Crystal  Symmetry  Case  Method  Remark  Result
Sc2Ge2Se7  C2/m, #12  -  MACE-MPA-0 (machine-learned potential)  -  lowest optical phonon at the zone centre (negative if imaginary) -122.2 cm⁻¹
Mg2STe  R3m  +3% shear strain between [1-100] and [0001]  r²SCAN  -  lowest optical phonon at the zone centre (negative if imaginary) 29.82 cm⁻¹; mean electronic relative permittivity 4.499; long-wavelength refractive index (mean over directions) 2.121
CdAc2O4  I4/mmm, #139  -  r²SCAN  -  lowest optical phonon at the zone centre (negative if imaginary) -120.4 cm⁻¹
tetragonal PtS  -  -  GFN1-xTB (tight binding)  doubtful: it relaxed to a cell whose proportions differ from the given one's by over 8%  lowest optical phonon at the zone centre (negative if imaginary) 76.09 cm⁻¹
NbRuSi  P-6m2, #187  ε_biax = +2% in the (10-10) plane  r²SCAN  -  lowest optical phonon at the zone centre (negative if imaginary) 120.1 cm⁻¹
SnSi3Ge4  R3m, #160  -  PET-OMAD-S (machine-learned potential)  -  lowest optical phonon at the zone centre (negative if imaginary) 35.14 cm⁻¹
RbKS  F-43m, #216  -  PET-MAD-S 1.6 (machine-learned potential)  -  lowest optical phonon at the zone centre (negative if imaginary) 101.8 cm⁻¹
Mn2Ru4Al3In3  I4/mmm, #139  using the Mn2Fe4Al3In3 cell parameters  GGA-PBEsol  doubtful: it relaxed to a cell whose proportions differ from the given one's by over 8%  lowest optical phonon at the zone centre (negative if imaginary) 87.20 cm⁻¹